Computed values

When IGTO glass (Ga:In:Sn = 46:35:19) is calculated with r²SCAN+rVV10 (remark: a learned potential made the glass), the harmonic heat capacity (100 K) is 0.176 J/(g K), the harmonic heat capacity (150 K) is 0.259 J/(g K), the harmonic heat capacity (200 K) is 0.324 J/(g K), the harmonic heat capacity (250 K) is 0.373 J/(g K), the harmonic heat capacity (300 K) is 0.409 J/(g K) and the harmonic heat capacity (400 K) is 0.455 J/(g K).

We ran r2SCAN on LaCoCuSi2 (I-4m2) and found that its formation energy is -0.6 eV per atom.

We ran r2SCAN on Mg4IrAg2 (R-3m) and found that its absorption of a small sphere in water (400 to 700 nm) is 19 μm²/μm³ and its absorption of a small sphere in water (700 to 1350 nm) is 6.5 μm²/μm³.

We ran r2SCAN on a (11-20)-oriented RuCo2Ni surface (P-6m2) (thickness t = 6.4 Å) and found that its surface energy is 2.4 J/m².

We ran PBEsol on Hf2N2S (P-3m1) (uniaxial strain ε = +1.5% along [0001]) and found that its energy relative to the unstrained cell is 2.117 meV/atom and its uniaxial stress, positive in tension is 3.441 GPa.

We ran HISS on W3Ru4Ti (I4/mmm) and found that its computed band gap is 0.0 eV.

When VMn2GaO6 (R3) ((0001) plane strained biaxially by +1.6%) is calculated with r2SCAN, the strain normal to the (0001) plane is -1.378 %.

When Li3N (P6/mmm) (r2SCAN-optimized structure) is calculated with G₀W₀@r²SCAN, the computed least direct gap is 2.52 eV.